DFT results

CdI2-type HfSe2 | LDA | volume of the unit cell (3 atoms): 69.38 Å³